* Hf3GeO8 [P-43m]: r²SCAN bulk modulus 248 GPa
* CdHg4Se4Te [I-4m2]: Stillinger-Weber (force field) bulk modulus 49 GPa
* FeCo4Pd [P3m1]: SevenNet-l3i5 (machine-learned potential) bulk modulus 193 GPa
* digallium pentatelluride [C2/m]: r²SCAN+rVV10 bulk modulus 21 GPa
* Ru2MoAl7Co [Cm]: PET-OMat-S (machine-learned potential) bulk modulus 148 GPa
* PbGe(BO3)2 [R-3]: r²SCAN bulk modulus 136 GPa
* Ba2PdCuN [P4/mmm]: r²SCAN bulk modulus 59 GPa
* CsSbCl4 [C2/m]: r²SCAN+rVV10 bulk modulus 17 GPa